Calculated properties

## Sc2Mg3Ag [#25]
r²SCAN results
energy above hull: 71 meV/atom
cohesive energy: 2.72 eV/atom
states at Fermi level: 0.83 per eV per atom
unenhanced Sommerfeld coefficient: 11.76 mJ/(mol K²)
density: 3.41 g/cm³

## HfPt4Cu3 [#139]
r²SCAN results
energy above hull: 69 meV/atom
cohesive energy: 5.68 eV/atom
states at Fermi level: 0.40 per eV per atom
unenhanced Sommerfeld coefficient: 7.44 mJ/(mol K²)
density: 16.5 g/cm³
formation energy with spin-orbit coupling: -0.566 eV/atom

## Ni5ZnGa4 [#123]
r²SCAN results
energy above hull: 34 meV/atom
cohesive energy: 3.95 eV/atom
states at Fermi level: 0.44 per eV per atom
unenhanced Sommerfeld coefficient: 10.3 mJ/(mol K²)
density: 8.93 g/cm³

## Ti6VTe2 [P-62m]
r²SCAN results
energy above hull: 67 meV/atom
cohesive energy: 4.48 eV/atom
states at Fermi level: 0.59 per eV per atom
unenhanced Sommerfeld coefficient: 12.60 mJ/(mol K²)
density: 6.08 g/cm³
formation energy with spin-orbit coupling: -0.324 eV/atom

## NaFeVTe3 [#11]
r²SCAN results
energy above hull: 26 meV/atom
cohesive energy: 3.42 eV/atom
states at Fermi level: 0.30 per eV per atom
unenhanced Sommerfeld coefficient: 4.32 mJ/(mol K²)
density: 5.48 g/cm³
formation energy with spin-orbit coupling: -0.546 eV/atom

## Y4N3S [P63/mmc]
r²SCAN results
energy above hull: 7 meV/atom
cohesive energy: 6.26 eV/atom
states at Fermi level: 0.16 per eV per atom
unenhanced Sommerfeld coefficient: 2.96 mJ/(mol K²)
density: 5.50 g/cm³

## LaRhC2 [#38]
PBEsol+DMFT results
electronic heat capacity coefficient γ: 1.920 mJ/(mol K²)

## Gd3B2N4 [#71]
r²SCAN results
energy above hull: 4 meV/atom
cohesive energy: 6.40 eV/atom
states at Fermi level: 0.11 per eV per atom
unenhanced Sommerfeld coefficient: 2.25 mJ/(mol K²)
density: 8.19 g/cm³